formula, symmetry, method, result
Mg-Hf-Co-Ir compound MgHfCoIr, F4̄3m, r2SCAN, states at Fermi level with spin-orbit coupling 0.35 per eV per atom; cohesive energy with spin-orbit coupling 5.24 eV/atom
Cr-Fe-Pt compound CrFe₂Pt, I4̄m2, r2SCAN, states at Fermi level with spin-orbit coupling 0.76 per eV per atom; cohesive energy with spin-orbit coupling 4.62 eV/atom
titanium gold indium carbide Ti₄AuInC₂, P6̄m2, r2SCAN, states at Fermi level with spin-orbit coupling 0.73 per eV per atom
Co-Ni-Ir compound CoNiIr₄, Cmc2₁, r2SCAN, states at Fermi level with spin-orbit coupling 1.10 per eV per atom; cohesive energy with spin-orbit coupling 5.76 eV/atom